LDA predicts that D022 titanium trialuminide [I4/mmm, No. 139] (uniaxial strain ε = +1.6% along [001]) has a softest optical mode frequency at q = 0 (negative if unstable) of 195.1 cm^-1.
r2SCAN predicts that AuCuSn₈(010) surface [C222, No. 21] (thickness t = 18.3 Å) has a calculated VBM–CBM gap of 0.00 eV.
r2SCAN+rVV10 predicts that tetragonal BaCoS₂ has a mass per unit volume of 4.89 g/cc and an energy of cohesion of 4.76 eV/atom.
r2SCAN predicts that PbMgSe2 [Pmmn] has an electronic contribution to the dielectric constant of 9.98.
GFN1-xTB (tight binding) predicts that B₂NP [P3m1, No. 156] (+2.4% uniaxial deformation along [11̄00], cell otherwise fixed) has an E(ε) − E(0) of 6.393 meV/atom and a longitudinal stress in uniaxial tension (+) or compression (−) of 8.996 GPa.
rev-vdW-DF2 predicts that GeH₃Br [Cmc2₁, No. 36] has a mean atomic volume of 17.5 Å³ per atom.
PBE+D3 predicts that Ge₂SiN₄ [R3m, No. 160] (+1.5% biaxial strain in (0001), no Poisson relaxation) has a harmonic mean of the directional hole effective masses of 0.714 m_0.
r2SCAN predicts that AuF [P63/mmc] has a mean atomic volume of 13.9 Å³ per atom.
WC gives IrCuGa₂ [P4/mmm, No. 123] (fixed IrCuAl₂ cell) an average DOS within approximately ±0.2 eV of the Fermi level of 0.330 states/eV per atom and a Fermi velocity averaged over the Fermi surface of 5.469 10⁵ m/s.
r2SCAN gives AgMgPt₂O₆ [Cmmm, No. 65] a maximum local magnetic moment of 0.38 Bohr magnetons, a saturation magnetization of 0.00 T and an energy gain of the FM state over the most stable alternative spin configuration of -3 meV per magnetic atom.
r2SCAN predicts that YFeSi2 [P21/m] has a calculated VBM–CBM gap of 0.00 eV.
PBEsol predicts that beta1-Cu3Al [Fm-3m] (+1.6% biaxial strain in the (001) plane) has a mean atomic volume of 12.0 Å³ per atom.